With MS1, we obtain for orthorhombic CoSn in Cmcm, no. 63 a unit cell volume of 131.9 Å³, a number of formula units Z of 4 and a volume per atom of 16.49 Å³.
With HSE06, we obtain for monoclinic PdZn5 in P2/m, no. 10 a unit cell volume of 86.43 Å³ and a number of formula units Z of 1.
With r2SCAN, we obtain for rhombohedral Sc2SiO in R-3m, no. 166 a unit-cell volume (hexagonal axes) of 177.3 Å³ and a number of formula units Z of 3.
Calculations on trigonal Nb4CN3 in P-3m1, no. 164 with r2SCAN yield a unit-cell volume (8 atoms) of 88.45 Å³ and a volume per atom of 11.06 Å³.
With rSCAN, we obtain for hexagonal Nb3In in P6_3/mmc, no. 194 a conventional cell volume (8 atoms) of 152.6 Å³.
With PBEsol, we obtain for orthorhombic WNbSiGe in Pmm2, no. 25 a cell volume V of 125.3 Å³, a number of formula units Z of 2 and a volume per atom of 15.66 Å³.
Calculations on rhombohedral Sc2CaZrO6 in R3, no. 146 with PBE yield a unit cell volume (hexagonal axes, Z = 3) of 384.3 Å³.
Calculations on monoclinic Sr2NpTiO6 in C2/m, no. 12 with r2SCAN yield a cell volume (Z = 2) of 277.6 Å³ and a volume per atom of 13.88 Å³.
With r2SCAN, we obtain for cubic Rb2PdF6 in Fm-3m, no. 225 a volume of the unit cell of 617.6 Å³, a number of formula units Z of 4 and a volume per atom of 17.16 Å³.
Calculations on tetragonal NiAu2Zn3 in P4/mmm, no. 123 with r2SCAN+rVV10 yield a cell volume V of 84.35 Å³ and a number of atoms in the cell of 6.
Calculations on zinc blende BeS with r2SCAN0 yield a unit cell volume of 114.6 Å³ and a number of formula units Z of 4.
Calculations on orthorhombic K2CuV2O8 in P2_12_12, no. 18 with r2SCAN+U yield a cell volume V of 404.0 Å³ and a number of atoms in the cell of 26.
Calculations on SrZnTe2 in P3m1 with r2SCAN yield a unit cell volume of 136.0 Å³ and a number of formula units Z of 1.
Calculations on hexagonal Sc4SbS3 in P6_3/mmc, no. 194 with r2SCAN yield a unit-cell volume (16 atoms) of 309.8 Å³.
With HISS, we obtain for cubic MgIrSb in F-43m, no. 216 a volume of the conventional unit cell (Z = 4) of 236.2 Å³.
With r2SCAN+U, we obtain for monoclinic Ag3MnI2F6 in C2/m, no. 12 a cell volume V (Z = 2) of 449.3 Å³.